[DFT (r2SCAN)] aluminium tantalate [P21/c], at 300 K: 50% thermal conductivity accumulation frequency at 100 nm grain size = 102 cm-1, 90% thermal conductivity accumulation frequency at 100 nm grain size = 273 cm-1
[r²SCAN+U] Cr1 F2 Mg1 O8 P2 V1 [P-1], at 300 K: 50% thermal conductivity accumulation frequency at 100 nm grain size = 117 cm-1, 90% thermal conductivity accumulation frequency at 100 nm grain size = 287 cm-1
[DFT (r2SCAN)] Mn2 S4 Sr1 [Fdd2], at 300 K: 50% thermal conductivity accumulation frequency at 100 nm grain size = 48 cm-1, 90% thermal conductivity accumulation frequency at 100 nm grain size = 136 cm-1
[DFT (r2SCAN)] Ge1 Pd1 S1 [Pca21], at 300 K: 50% thermal conductivity accumulation frequency at 100 nm grain size = 81 cm-1, 90% thermal conductivity accumulation frequency at 100 nm grain size = 135 cm-1
[DFT (r2SCAN)] N6 Sc5 Y1 [C2/m], at 300 K: 50% thermal conductivity accumulation frequency at 100 nm grain size = 141 cm-1, 90% thermal conductivity accumulation frequency at 100 nm grain size = 346 cm-1
[DFT (r2SCAN)] La2MgZrO6 [P21/c], at 300 K: 50% thermal conductivity accumulation frequency at 100 nm grain size = 64 cm-1, 90% thermal conductivity accumulation frequency at 100 nm grain size = 257 cm-1
[DFT (r2SCAN)] Ca1 Ge1 O5 Zr1 [P-1], at 300 K: 50% thermal conductivity accumulation frequency at 100 nm grain size = 106 cm-1, 90% thermal conductivity accumulation frequency at 100 nm grain size = 532 cm-1
[r²SCAN+rVV10] K3CuS2 [R-3c], at 300 K: 50% thermal conductivity accumulation frequency at 100 nm grain size = 44 cm-1, 90% thermal conductivity accumulation frequency at 100 nm grain size = 105 cm-1
[r²SCAN+rVV10] Cl1 Pr1 Te1 [P4/nmm], at 600 K: 50% thermal conductivity accumulation frequency at 100 nm grain size = 74 cm-1, 90% thermal conductivity accumulation frequency at 100 nm grain size = 194 cm-1
[DFT (r2SCAN)] lanthanum yttrium sulfide [Pnma], at 600 K: 50% thermal conductivity accumulation frequency at 100 nm grain size = 63 cm-1, 90% thermal conductivity accumulation frequency at 100 nm grain size = 152 cm-1
[r²SCAN+rVV10] chalcopyrite AgGaSe2 [I-42d], at 300 K: 50% thermal conductivity accumulation frequency at 100 nm grain size = 39 cm-1, 90% thermal conductivity accumulation frequency at 100 nm grain size = 110 cm-1
[r²SCAN+rVV10] TlDyTe2 [R-3m], at 300 K: 50% thermal conductivity accumulation frequency at 100 nm grain size = 32 cm-1, 90% thermal conductivity accumulation frequency at 100 nm grain size = 114 cm-1